| Compound | Space group | Case | Theory | Remark | Result |
|---|---|---|---|---|---|
| In₂Ga | Fm3̄m | - | WC | - | density of states within about 0.2 eV of the Fermi level 0.522 states/eV per atom |
| Hf₂ZrC₃ | Immm | - | DFT (PBEsol) | - | elastic Debye temperature 585.7 K |
| ReHg₃O₆ | P1̄ | - | r2SCAN+rVV10 | - | calculated least direct gap 1.97 eV |
| KBrCl₄ | P1̄ | - | DFT (r2SCAN) | - | density 2.30 g/cm³; energy above competing phases 29 meV/atom; cohesive energy 2.04 eV/atom |
| NiScB₄ | Cmmm | - | DFT (r2SCAN) | - | density 4.66 g/cm³; cohesive energy 6.18 eV/atom; states at Fermi level 0.31 per eV per atom |
| BaPoO₃ | Pna2₁ | - | DFT (r2SCAN) | - | formation energy -1.97 eV/atom |
| Li3P2 | Immm | - | DFT (PBEsol) | - | formation energy -0.58 eV/atom |
| BiMnSbTe₄ | R3m | two-dimensional (2D) nanosheet, 2 monolayers | DFT (r2SCAN) | - | surface ionization energy 4.50 eV |
| rock-salt LuBi | Fm-3m | - | DFT (r2SCAN) | - | volume 29.8 Å³/atom |
| cubic FeVSb | - | at p = 2 GPa | DFT (LDA) | - | volume 15.2 Å³/atom |
| CuSnO₂ | P4mm | two-dimensional (2D) nanosheet, 2 monolayers | r2SCAN+D3(BJ) | - | cleavage energy 0.34 J/m2 |
| KAgTe | P63/mmc | - | DD-r2SCANH with spin-orbit coupling | - | excess of the least direct gap over the band gap by DD-r2SCANH 0.00 eV |
| KYC₂O₆ | P6̄ | - | r2SCANh | - | volume 14.1 Å³/atom |
| Cd2Zn2Se3Te | Pmm2 | +1.2% shear strain between [001] and [010] | DFT (PBE) | - | energy relative to the unstrained cell 0.317 meV/atom; shear stress 0.303 GPa |
| tetragonal rutile SnO₂ | - | +2.25% equibiaxial strain in (001) | DFT (PBEsol) | - | strain normal to the (001) plane -1.452 % |
| NiTi2 | P-3m1 | - | DFT (PBEsol) | without LO-TO splitting | highest zone-center phonon 285 cm-1 |